DFT results

HISS run on Hf3PN [Cmcm, #63] finished: cell volume (Z = 4) = 305.0 Å³, volume per atom = 15.25 Å³
GGA-PBEsol run on Cs2LiFeCl6 [Fm-3m, #225] (remark: not the ground state) finished: unit-cell volume = 998.5 Å³, number of formula units Z = 4
MACE-MPA-0 (machine-learned potential) run on YPtSn2 [P4/mmm, #123] finished: volume of the conventional unit cell = 89.14 Å³, number of formula units Z = 1
r2SCAN meta-GGA run on Pt2Ga3Si [Pn-3m, #224] finished: volume of the conventional unit cell (12 atoms) = 203.2 Å³, volume per atom = 16.93 Å³
GGA-PBE run on AgCl3 [P-3m1] finished: unit cell volume (8 atoms) = 273.9 Å³, volume per atom = 34.24 Å³
GGA-PBEsol run on Sr2NiPdIn2 [Pmn2_1, #31] finished: unit cell volume = 280.1 Å³, number of formula units Z = 2
r2SCAN meta-GGA run on lithium magnesium germanate (Li2MgGeO4) [Pc, #7] finished: volume of the unit cell (16 atoms) = 173.6 Å³
DFT-LDA run on hcp tin finished: unit cell volume = 52.28 Å³, number of atoms in the cell = 2
GGA-PBEsol run on Mg2CuAs2O8 [P-1, #2] finished: unit-cell volume = 156.6 Å³, number of atoms in the cell = 13, volume per atom = 12.05 Å³
RPBE run on marcasite-type RuSb2 [Pnnm] finished: volume of the unit cell = 133.2 Å³, number of formula units Z = 2
PET-OMat-S (machine-learned potential) run on FeCoNi2 [R-3m, #166] finished: unit cell volume (hexagonal axes, Z = 3) = 132.0 Å³, volume per atom = 11.00 Å³
r²SCAN-L run on orthorhombic germanium monoselenide finished: volume of the conventional unit cell (Z = 4) = 197.7 Å³, volume per atom = 24.71 Å³
MACE-MPA-0 (machine-learned potential) run on Na2ZrWCl6 [P-3m1, #164] (remark: doubtful: it relaxed to a cell whose proportions differ from the given one's by over 8%) finished: volume of the unit cell = 252.4 Å³, number of formula units Z = 1, volume per atom = 25.24 Å³
r2SCAN meta-GGA run on ordered Ba2Zn0.5Cd0.5 [Cmmm, #65] finished: unit cell volume = 549.2 Å³, number of atoms in the cell = 12, volume per atom = 45.77 Å³
r2SCAN meta-GGA run on NiSi3 [R-3m, #166] finished: cell volume (hexagonal axes) = 377.3 Å³, number of atoms in the cell = 24
GGA-PBE run on B1 silicon carbide finished: cell volume V (Z = 4) = 66.30 Å³
r²SCAN+rVV10 run on La4NiMn3O12 [C2/m] finished: volume of the unit cell = 465.6 Å³, number of formula units Z = 2
PET-OMAD-S (machine-learned potential) run on TlBi [Pm-3m, #221] finished: conventional cell volume (2 atoms) = 58.80 Å³, volume per atom = 29.40 Å³
GGA-PBEsol run on Zr2As2S [P6_3/mmc, #194] finished: unit-cell volume (Z = 2) = 214.0 Å³
r²SCAN+rVV10 run on Cs3Li2Cl5 [P-4m2] finished: volume of the unit cell = 567.4 Å³, number of formula units Z = 2
rev-vdW-DF2 run on half-Heusler LiCdP [F-43m, #216] finished: volume of the unit cell (Z = 4) = 226.0 Å³
GGA-PBE run on Co7Cu3 [P3m1, #156] finished: unit-cell volume (Z = 1) = 112.2 Å³
GGA-PBE run on Pt3Cu9Al4 [P-43m, #215] finished: unit-cell volume = 212.0 Å³, number of formula units Z = 1, volume per atom = 13.25 Å³
GGA-PBEsol run on TiW2 [I4/mmm, #139] finished: unit cell volume (6 atoms) = 93.61 Å³